DFT results

At the r2SCAN+rVV10 level, orthorhombic As3 Ge3 K1 (space group Pnma, #62) (at 300 K) shows a phonon thermal conductivity (κ_ph) of 2.4 W m-1 K-1, an isotopically pure κ_ph of 2.5 W m-1 K-1, a lattice thermal conductivity including grain-boundary scattering (100 nm grains) of 1.8 W m-1 K-1, a lattice contribution to the thermal diffusivity of 1.6 mm²/s, a heat capacity at constant volume (C_v) of 1.54 MJ/(m³ K) and a heat-capacity-weighted phonon–phonon linewidth in per cent of frequency of 1.3.
At the r2SCAN level, Sr2InGa (space group P4/mmm) shows an imaginary dielectric function ε_2 (interband only) at 0.5 eV of 215, an imaginary dielectric function ε_2 (interband only) at 0.75 eV of 72, an imaginary dielectric function ε_2 (interband only) at 1 eV of 25, an imaginary dielectric function ε_2 (interband only) at 1.25 eV of 17, an imaginary dielectric function ε_2 (interband only) at 1.5 eV of 17 and an imaginary dielectric function ε_2 (interband only) at 2 eV of 10.